Crystal & Symmetry & lab value & Theory & Result \\
\hline
Ti$_3$CoB$_2$ & P3m1 & - & DFT (r2SCAN) & density ρ 5.13 g/cm³; cohesion energy 5.69 eV atom⁻¹; Fermi-level density of states 0.604 per eV per atom \\
ordered Sc$_{0.5}$Ga$_{0.5}$N & R3m & - & DFT-PBEsol & density ρ 4.618 g/cm³; average nearest-neighbor distance ⟨d$_{NN}$⟩ 1.988 Å; a 3.305 Å; unit-cell parameter c 16.27 Å; mean distance between the gallium site and the 4 closest atoms 1.993 Å \\
Ca2Sn2S3I2 & P-3m1 & - & rev-vdW-DF2 & density ρ 4.28 g/cm³; decomposition energy ΔE$_d$ (compound minus competing phases) 69 meV atom⁻¹ \\
Be$_3$Al$_2$Si$_6$O$_{18}$ (beryllium aluminium silicate) & P6/mcc & density 2.66 g/cm³ (beryl, single crystal, golden beryl) & DFT (r2SCAN) & density ρ 2.63 g/cm³; decomposition energy ΔE$_d$ (compound minus competing phases) -5 meV atom⁻¹; cohesion energy 6.44 eV atom⁻¹ \\
matlockite-type strontium bromide fluoride & - & - & DFT (r2SCAN) & density ρ 4.70 g/cm³; decomposition energy ΔE$_d$ (compound minus competing phases) -60 meV atom⁻¹; cohesion energy 4.72 eV atom⁻¹ \\
KOH·2H2O & P4mm & - & r2SCAN+rVV10 & density ρ 1.96 g/cm³; cohesion energy 3.61 eV atom⁻¹ \\
TaNbSi2 & P-6m2 & - & DFT (r2SCAN) & density ρ 6.606 g/cm³; average nearest-neighbor distance ⟨d$_{NN}$⟩ 2.489 Å; a 4.387 Å; unit-cell parameter c 4.977 Å; mean distance between the silicon site and the 5 closest atoms 2.515 Å \\
TiCoB & P$\bar{6}$2m & - & DFT (r2SCAN) & density ρ 6.44 g/cm³; decomposition energy ΔE$_d$ (compound minus competing phases) 17 meV atom⁻¹; cohesion energy 5.88 eV atom⁻¹; Fermi-level density of states 0.27 per eV per atom \\
Ba2LuWO6 & Fm-3m & - & DFT (r2SCAN) & density ρ 8.34 g/cm³; decomposition energy ΔE$_d$ (compound minus competing phases) 14 meV atom⁻¹; cohesion energy 6.45 eV atom⁻¹ \\
SrNiF$_6$ & R$\bar{3}$m & - & DFT (r2SCAN) & density ρ 4.48 g/cm³; decomposition energy ΔE$_d$ (compound minus competing phases) -137 meV atom⁻¹; cohesion energy 4.21 eV atom⁻¹ \\
YPt$_5$P & P4/mmm & - & DFT (r2SCAN) & density ρ 15.82 g/cm³; Fermi-level density of states 0.22 per eV per atom \\
K$_4$Mn$_3$O$_8$ & Pn$\bar{3}$m & - & r2SCAN+U & density ρ 3.24 g/cm³; decomposition energy ΔE$_d$ (compound minus competing phases) 166 meV atom⁻¹ \\
Na$_2$PdF$_4$ & P2$_1$/c & - & DFT (r2SCAN) & density ρ 4.04 g/cm³; decomposition energy ΔE$_d$ (compound minus competing phases) -34 meV atom⁻¹; cohesion energy 3.73 eV atom⁻¹ \\
LaNi$_3$Rh$_2$ & Cmmm & - & DFT (r2SCAN) & density ρ 9.45 g/cm³; decomposition energy ΔE$_d$ (compound minus competing phases) 36 meV atom⁻¹; cohesion energy 5.12 eV atom⁻¹; Fermi-level density of states 1.00 per eV per atom \\
GdHg$_5$ & P6$_3$22 & - & DFT (r2SCAN) & density ρ 13.05 g/cm³; decomposition energy ΔE$_d$ (compound minus competing phases) 62 meV atom⁻¹; cohesion energy 1.27 eV atom⁻¹; Fermi-level density of states 0.39 per eV per atom \\
Rb$_2$CuVS$_4$ & Fddd & - & r2SCAN+rVV10 & density ρ 3.31 g/cm³; cohesion energy 4.09 eV atom⁻¹ \\
PH5Cl4 & Cm & - & r2SCAN+D4 & density ρ 1.66 g/cm³; decomposition energy ΔE$_d$ (compound minus competing phases) 9 meV atom⁻¹ \\
ordered Ga$_{0.5}$Al$_{0.5}$ & P6$_3$/mmc & - & DFT (r2SCAN) & density ρ 4.86 g/cm³; decomposition energy ΔE$_d$ (compound minus competing phases) 95 meV atom⁻¹; cohesion energy 3.12 eV atom⁻¹; Fermi-level density of states 0.34 per eV per atom \\
BiSb (bismuth antimonide) & Amm2 & BiSb (R-3m): density 8.392 g/cm³ (284.15 K, specific gravity of Bi-Sb alloy) & vdW-DF-cx & density ρ 8.84 g/cm³; Fermi-level density of states 0.46 per eV per atom \\
tetragonal zircon bismuth vanadium tetraoxide & I4$_1$/amd & density 6.25 g/cm³ (dreyerite, X-ray) & DFT (r2SCAN) & density ρ 6.26 g/cm³; decomposition energy ΔE$_d$ (compound minus competing phases) -61 meV atom⁻¹; cohesion energy 5.17 eV atom⁻¹ \\
Tl$_3$AsSe$_3$ (thallium arsenic selenide) & R3m & - & DFT-PBE & density ρ 5.83 g/cm³; decomposition energy ΔE$_d$ (compound minus competing phases) 61 meV atom⁻¹; cohesion energy 2.67 eV atom⁻¹ \\
ThZrFe4 & F-43m & - & DFT (r2SCAN) & density ρ 9.35 g/cm³; decomposition energy ΔE$_d$ (compound minus competing phases) 145 meV atom⁻¹; cohesion energy 5.01 eV atom⁻¹; Fermi-level density of states 1.14 per eV per atom \\
Li$_2$PtF & P6$_3$/mmc & - & r2SCAN+rVV10 & density ρ 8.85 g/cm³; decomposition energy ΔE$_d$ (compound minus competing phases) 49 meV atom⁻¹; cohesion energy 4.41 eV atom⁻¹; Fermi-level density of states 0.14 per eV per atom \\
GdMnSi & P4/nmm & - & DFT (r2SCAN) & density ρ 6.77 g/cm³; decomposition energy ΔE$_d$ (compound minus competing phases) -35 meV atom⁻¹; cohesion energy 4.62 eV atom⁻¹; Fermi-level density of states 0.37 per eV per atom \\
AgBeF$_3$ & Cmc2$_1$ & - & r2SCAN+rVV10 & density ρ 4.93 g/cm³; decomposition energy ΔE$_d$ (compound minus competing phases) 32 meV atom⁻¹; cohesion energy 4.50 eV atom⁻¹ \\
CsBi$_2$F$_7$ & P$\bar{3}$m1 & - & DFT (r2SCAN) & density ρ 7.00 g/cm³; decomposition energy ΔE$_d$ (compound minus competing phases) 89 meV atom⁻¹; cohesion energy 3.77 eV atom⁻¹ \\
KB$_2$O$_3$F & P3 & - & DFT (r2SCAN) & density ρ 2.61 g/cm³; decomposition energy ΔE$_d$ (compound minus competing phases) 17 meV atom⁻¹; cohesion energy 5.94 eV atom⁻¹ \\
CuO (copper monoxide) & I4/mmm & CuO (C2/c): cohesive energy 744.8 kJ/mol (298.15 K, atomisation enthalpy at 298 K); CuO (tenorite, C2/c): density 6.4 g/cm³ & DFT-PBE & density ρ 5.67 g/cm³; decomposition energy ΔE$_d$ (compound minus competing phases) 156 meV atom⁻¹; cohesion energy 3.74 eV atom⁻¹; Fermi-level density of states 0.39 per eV per atom \\
NaYF$_4$ (sodium yttrium tetrafluoride) & I4$_1$/amd & NaYF4 (β, fluorite structure, Fm-3m): density 3.87 g/cm³ (298 K) & DFT (r2SCAN) & density ρ 3.99 g/cm³; decomposition energy ΔE$_d$ (compound minus competing phases) 18 meV atom⁻¹; cohesion energy 5.44 eV atom⁻¹ \\
TaSiP & P4/nmm & - & DFT (r2SCAN) & density ρ 8.81 g/cm³; decomposition energy ΔE$_d$ (compound minus competing phases) 28 meV atom⁻¹; cohesion energy 5.99 eV atom⁻¹; Fermi-level density of states 0.23 per eV per atom \\
Sc$_2$Ru & I4/mmm & - & DFT-PBE & density ρ 5.29 g/cm³; decomposition energy ΔE$_d$ (compound minus competing phases) -43 meV atom⁻¹; cohesion energy 5.47 eV atom⁻¹; Fermi-level density of states 0.22 per eV per atom \\
LiBaBi & P$\bar{6}$m2 & - & r2SCAN+rVV10 & density ρ 5.89 g/cm³; decomposition energy ΔE$_d$ (compound minus competing phases) 56 meV atom⁻¹; cohesion energy 3.11 eV atom⁻¹ \\